Computed values

orthorhombic Sr₂Ca₂Sb₂O (Imm2, no. 44) / r2SCAN / unit cell volume: 397.1 Å³ / number of atoms in the cell: 14
monoclinic Ti₃Ni₇As₄ (C2/m, no. 12) / r2SCAN / unit cell volume (Z = 2): 361.8 Å³ / volume per atom: 12.92 Å³
chalcopyrite AgGaSe₂ / SevenNet-l3i5 (machine-learned potential) / volume of the unit cell: 413.8 Å³ / number of formula units Z: 4
WSiAs (C2/m) / r²SCAN+rVV10 / volume of the conventional unit cell (12 atoms): 192.7 Å³
trigonal PbSi₆C (P3m1, no. 156) / GFN1-xTB (tight binding) / unit cell volume: 161.8 Å³ / number of atoms in the cell: 8
WTi2Si3 (Amm2) / PET-OMat-S (machine-learned potential) / unit cell volume: 173.4 Å³ / number of atoms in the cell: 12 / volume per atom: 14.45 Å³
tetragonal KBiTi₂O₆ (I-42m, no. 121) / LDA+U / volume of the conventional unit cell (20 atoms): 228.3 Å³
cubic CoSnGe (F-43m, no. 216) / PBEsol / unit cell volume: 202.6 Å³ / number of atoms in the cell: 12
hexagonal CaRu₃B₂ (P6/mmm, no. 191) / r2SCAN / unit-cell volume: 78.56 Å³ / number of formula units Z: 1
tetragonal CoPdNi₂N (P4/mmm, no. 123) / r2SCAN / volume of the unit cell: 53.94 Å³ / number of atoms in the cell: 5
trigonal YLuO₃ (P3m1, no. 156) / LAK / volume of the unit cell (5 atoms): 67.53 Å³
CrB-type VB / PBE / unit cell volume (8 atoms): 72.56 Å³
hexagonal TiMnRh₆ (P6₃/mmc, no. 194) / PBE / volume of the unit cell: 223.7 Å³ / number of formula units Z: 2 / volume per atom: 13.98 Å³
PbCd4S3Se2 (C2/m) / r2SCAN / unit-cell volume (20 atoms): 451.9 Å³
tetragonal Nb₃InBi (P4/nmm, no. 129) / r2SCAN / volume of the unit cell (Z = 2): 217.1 Å³
trigonal Mg₂InC (P-3, no. 147) / r2SCAN / cell volume V (56 atoms): 1187 Å³
monoclinic NaZrPO₅ (C2/c, no. 15) / SevenNet-l3i5 (machine-learned potential) / volume of the conventional unit cell: 428.2 Å³ / number of atoms in the cell: 32 / volume per atom: 13.38 Å³
Sc3PbO (Pm-3m) / r2SCAN / conventional cell volume (5 atoms): 88.92 Å³
CsAuO (Cmcm) / MACE-MPA-0 (machine-learned potential) (remark: doubtful: it relaxed to a cell whose proportions differ from the given one's by over 8%) / cell volume: 402.4 Å³ / number of formula units Z: 4
trigonal RbIrS₂ (P-3m1, no. 164) / MS1 / cell volume: 86.16 Å³ / number of atoms in the cell: 4 / volume per atom: 21.54 Å³
tetragonal Ca₃Hf₂S₇ (I4/mmm, no. 139) / MACE-MPA-0 (machine-learned potential) / volume of the conventional unit cell (Z = 2): 577.2 Å³
rhombohedral PaCF (R-3m, no. 166) / r2SCAN / cell volume (hexagonal axes, 18 atoms): 265.3 Å³
cubic RuSe₂ / B3LYP / volume of the conventional unit cell: 222.0 Å³ / number of atoms in the cell: 12
Ac2NiPdO6 (P21/c) / r²SCAN+U / cell volume V (Z = 2): 256.4 Å³